First-principles data

According to r2SCAN, BaCu4SeS2 in P4/mmm, #123 has an energy above hull of 61 meV/atom, a cohesive energy of 3.97 eV/atom and a density of 6.17 g/cm³.

According to r²SCAN+U, Mg30NiMnO32 in P4/mmm has an energy above hull of 5 meV/atom and a density of 3.76 g/cm³.

According to r²SCAN+rVV10, Cs2SiSeS2 in C2/m, #12 has an energy above hull of 3 meV/atom, a cohesive energy of 3.84 eV/atom and a density of 3.55 g/cm³.

According to r²SCAN+rVV10, Ag5InCl12 in P-1, #2 has an energy above hull of 21 meV/atom, a cohesive energy of 2.67 eV/atom and a density of 4.14 g/cm³.

According to r2SCAN, CaGa2O4 in Fd-3m, #227 has an energy above hull of 93 meV/atom, a cohesive energy of 5.10 eV/atom and a density of 4.93 g/cm³.

At the r²SCAN+rVV10 level, Te3SeO8 in P-1, #2 shows an energy above hull of 0.0 meV/atom, a cohesive energy of 3.79 eV/atom, a density of 5.60 g/cm³ and a formation energy with spin-orbit coupling of -1.026 eV/atom.

At the r²SCAN+rVV10 level, C6H5AgN2O2S in P212121, #19 shows an energy above hull of 267 meV/atom, a cohesive energy of 4.86 eV/atom and a density of 2.60 g/cm³.

At the r²SCAN+rVV10 level, RbBe2ScCl8 in R-3 shows an energy above hull of 31 meV/atom, a cohesive energy of 4.02 eV/atom and a density of 2.59 g/cm³.